Simulation summary

- tetragonal Ti5Ir3 in #123, element: Ir: r2SCAN, with a core hole mean Ir 4f7/2 BE (with core hole) 60.76 eV, largest Ir 4f7/2 core-level shift between any two sites 0.04 eV